We ran PET-OMat, Reuss's bound at 300 K (on a structure that the potential relaxed and DFT didn't) on TaOsSb (space group F-43m, #216) and found that its Reuss bulk modulus at 300 K by a learned potential is 180 GPa. When NiSi2P3 (space group Imm2, #44) is calculated with a learned potential, Reuss's bound at 300 K, on a structure that the potential relaxed and DFT didn't, the Reuss bulk modulus at 300 K by a learned potential is 114.2 GPa.